Computed values

Ca2HfWO6 (P21/c) by r2SCAN+U => C$_V$ at 50 K 30 J/(mol K), C$_V$ at 100 K 87 J/(mol K), C$_V$ at 200 K 163 J/(mol K), C$_V$ at 298 K 199 J/(mol K), C$_V$ at 600 K 234 J/(mol K), C$_V$ at 1000 K 244 J/(mol K)
LaNiIrGe2 (I-4m2) by r2SCAN meta-GGA => E$_{hull}$ 83 meV/atom, atomization energy per atom 5.43 eV atom⁻¹, total DOS at the Fermi energy 0.41 per eV per atom, bare Sommerfeld coefficient 4.80 mJ/(mol K²), theoretical density 9.76 g/cc, spin-orbit-corrected formation energy per atom -0.735 eV atom⁻¹